Computed values

| Crystal | Symmetry | System | Functional | Result |
|---|---|---|---|---|
| orthorhombic Zn5Sc6Ge | Cmmm | - | r²SCAN | magnetic moment 0.0 μB per atom |
| Ag5VO4F2 | Amm2 | - | r2SCAN shifted to the HSE06 gap | refractive index in the long-wavelength limit 2.19; ε_inf 4.80; refractive index at 589 nm 2.32; double refraction at long wavelengths 0.081; birefringence at a wavelength of 589 nm 0.127; direct-transition absorption onset at α = 1 × 10⁴ cm⁻¹ 2.86 eV |
| PdYBC | - | (100) thin film, around 9 Å in thickness, indices relative to the ordered structure's axes, outermost Pd exchanged for Cu | r²SCAN | electronic density of states near the Fermi level (within about 0.2 eV) 0.299 states/eV per atom |
| monoclinic BeKCsBr4 | P21/m | - | r2SCAN+rVV10 | formation enthalpy -1.7 eV per atom |